Simulation summary

crystal; space group; case; functional; remark; result; lab value
rhombohedral AuSiAs; R3m; under uniaxial strain of -3% in the [11-20] direction; optB88-vdW; -; computed band gap 0.6 eV; -
monoclinic barium copper tin fluoride (Ba2CuSn2F14); C2/c; -; r2SCAN+U; -; "energy above hull 65 meV/atom; density 4.83 g/cm³; formation energy with spin-orbit coupling -3.080 eV/atom"; -
ZnWO4; P2/c; +2.4% uniaxial strain along [001]; PBEsol; -; "lowest optical phonon at the zone centre (negative if imaginary) 84.91 cm⁻¹; mean electronic relative permittivity 5.468; long-wavelength refractive index (mean over directions) 2.338"; unstrained ZnWO4 (P2/c): refractive index = 2.2
Sc2S3; Fddd; -; r2SCAN+D3(BJ); -; hole mass (harmonic mean over directions) 0.468 m_e; -
orthorhombic Ba-Pd-Zn compound Ba2Pd2Zn; Immm; -; r²SCAN; metallic, and in good metals electrons carry most of the heat; "bulk over shear modulus 2.90; longitudinal sound speed 2.88 km/s; transverse sound speed 1.40 km/s; mean sound speed 1.57 km/s; Debye temperature 157 K; minimum lattice thermal conductivity 0.35 W/(m K)"; -
orthorhombic La2I5Br; Amm2; -; HSE06+D3(BJ); -; mean electron mass 0.93 electron masses; -
tetragonal YGeSe; P4/nmm; -; r²SCAN; -; states at the Fermi level 0.30 per eV per atom; -
pre-perovskite PbTiO3; -; N_O center, 8h position, fractional coordinates 0.03, 0.6, 0; r2SCAN with HSE06 band edges; -; "transition level above valence band (+1/0) 0.72 eV; transition level below conduction band (+1/0) 2.79 eV; transition level above valence band (0/-1) 0.95 eV; transition level below conduction band (0/-1) 2.56 eV"; -
orthorhombic Sr-Mg-Ir compound SrMg5Ir2; Immm; -; r²SCAN; -; "elastic constant (C11) 95.9 GPa; elastic constant (C12) 39.7 GPa; elastic constant (C13) 27.2 GPa; elastic constant (C22) 122 GPa; elastic constant (C23) 30.0 GPa; elastic constant (C33) 82.7 GPa"; -
trigonal CaHg(SO4)2; P-3m1; -; r²SCAN; -; "hole mass (in the ab plane) 2.6 m_e; hole mass (along c) 2.6 m_e"; -
monoclinic Na2SmSbS4; P2/m; -; HSE06; 4f levels left out; "computed least direct gap 2.28 eV; computed band gap with spin-orbit coupling 1.95 eV; computed least direct gap with spin-orbit coupling 2.23 eV"; -
orthorhombic hafnium chromium boride (HfCrB2); Amm2; -; r²SCAN; metallic, and in good metals electrons carry most of the heat; "bulk over shear modulus 1.31; longitudinal sound speed 6.94 km/s; transverse sound speed 4.27 km/s; mean sound speed 4.71 km/s; Debye temperature 641 K; minimum lattice thermal conductivity 1.8 W/(m K)"; -
AlB2-type MoB2; -; Sc_Mo center, substituted fraction x = 1/8; LDA; -; density of states within about 0.4 eV of the Fermi level 0.432 states/eV per atom; -
monoclinic AgCoSeS; Cm; -; MACE-MPA-0+D3(BJ) (machine-learned potential); -; elastic Debye temperature 204.2 K; -
zinc blende SiGe; -; F_i center, atomically ordered alloy; HSE06; "F_i can rearrange into a lower defect; shallow levels aren't counted"; lowest stable charge -1 e; -
CsCe2Br7; Pnma; -; r2SCAN+U; -; "nearest neighbours (Ce–Br) 2.95 Å; nearest neighbours (Cs–Br) 3.78 Å"; -
monoclinic Y6As2P3S; C2/m; -; r²SCAN; -; "shear modulus 62.9 GPa; Young's modulus 153 GPa; Poisson ratio 0.21; density 4.82 g/cm³; hydrostatic bulk modulus 88.9 GPa; universal anisotropy index 0.40"; -
orthorhombic Ti-Nb-In compound Ti3NbIn2; Cmmm; -; r²SCAN; -; "permittivity at 633 nm (ε1) 0.54; permittivity at 633 nm (ε2) 26"; -
SrAl2As2; P21/c; -; r²SCAN; -; computed least direct gap 1.23 eV; -
hexagonal La-Pt compound La7Pt3; P63mc; -; r²SCAN; -; energy of formation -0.8 eV per atom; -
Sc2Co2Ni15; R-3m; -; r²SCAN; -; "site moments (Sc) -0.18 μB; site moments (Co) 1.98 μB"; -
tetragonal Mg-Hf-Ga compound Mg2HfGa5; I4/mmm; (100) facet, film 10.0 angstroms in thickness; r²SCAN; -; work function 4.0 eV; -
cubic titanium molybdenum nitride (Ti3MoN4); Pm-3m; -; r²SCAN; -; "interband ε2 (0.5 eV) 71; interband ε2 (0.75 eV) 34; interband ε2 (1 eV) 23; interband ε2 (1.25 eV) 18; interband ε2 (1.5 eV) 9.8; interband ε2 (2 eV) 5.2"; -
rhombohedral Cs4HgGa12Sb6P4; R-3; -; r²SCAN; -; lattice thermal conductivity in its best direction at 300 K by the Boltzmann equation in r2SCAN 1.35 W/(m K); -